Computed values

Formula	Symmetry	Functional	Remark	Result
FeGeSi30	P1	r²SCAN	-	unit cell volume (32 atoms) 641.3 Å³
VNbO$_4$	Cmmm, orthorhombic	MACE-MPA-0 (machine-learned potential)	-	unit cell volume (Z = 2) 139.7 Å³
Y$_4$Sb$_3$As	Pm-3m, cubic	r2SCAN+rVV10	-	unit cell volume 226.6 Å³; number of formula units Z 1
MnSe	P6$_3$/mmc, hexagonal	MS2	not the ground state; doubtful	unit cell volume 80.26 Å³; number of atoms in the cell 4
Co2Pt2PbGe	P-6m2	GGA-PBEsol	-	unit cell volume (Z = 1) 92.07 Å³
LaCu$_2$	P6/mmm, hexagonal	GGA-PBE	-	unit cell volume (3 atoms) 63.00 Å³; volume per atom 21.00 Å³
Ba$_2$Y$_2$Sc$_6$In$_2$Al$_2$O$_3$	I4/mmm, tetragonal	r²SCAN	-	unit cell volume 761.3 Å³; number of atoms in the cell 34
LiBe$_2$BO$_4$	I-42m, tetragonal	r²SCAN	-	unit cell volume (Z = 2) 111.0 Å³